Simulation summary

1. tetragonal intermetallic Nb2Pd [I4/mcm]: optB86b-vdW cell volume (Z = 4) 207.3 Å³
2. KNa2Sb [Pmmn]: HSEsol unit cell volume (8 atoms) 267.6 Å³
3. monoclinic magnesium silver gallium telluride MgAgGaTe3 [Cm]: GGA-PBEsol volume of the unit cell (12 atoms) 373.1 Å³
4. CoPt3GeSi3 [Pm]: PET-OMat-S (machine-learned potential) unit cell volume (Z = 1) 118.0 Å³, volume per atom 14.75 Å³
5. Cu3Au-type VIr3: r2SCAN+rVV10 volume of the conventional unit cell 54.83 Å³, number of atoms in the cell 4
6. CsCl-type cobalt aluminide: EAM (force field) unit cell volume 26.15 Å³, number of formula units Z 1
7. monoclinic Cd3In2SiO8 [Cm]: SevenNet-0 (machine-learned potential) volume of the conventional unit cell (28 atoms) 379.1 Å³
8. monoclinic Fe2OCl4 [C2/c]: r2SCAN+U+rVV10 unit cell volume (28 atoms) 688.2 Å³
9. tetragonal iron zinc nickel germanide FeZn3Ni3Ge [P4mm]: GGA-PBEsol conventional cell volume (Z = 1) 96.44 Å³
10. B1 lanthanum monosulfide: r2SCAN+rVV10 cell volume (8 atoms) 201.8 Å³, volume per atom 25.23 Å³
11. tetragonal intermetallic Y4AgZn [P4/mmm]: MACE-MPA-0 (machine-learned potential) volume of the unit cell 162.7 Å³, number of formula units Z 1, volume per atom 27.12 Å³
12. rhombohedral yttrium nickel scandium oxide YNi2ScO6 [R3]: r2SCAN meta-GGA volume of the conventional unit cell (hexagonal axes, Z = 3) 312.9 Å³